First-principles data

[DFT (PBEsol)] cotunnite-type SrH2 (Pnma): cell volume V (12 atoms) = 171.5 Å³, volume per atom = 14.29 Å³
[DFT (r2SCAN)] Y2SnMoO8 (I-4): cell volume V (Z = 2) = 299.6 Å³, volume per atom = 12.48 Å³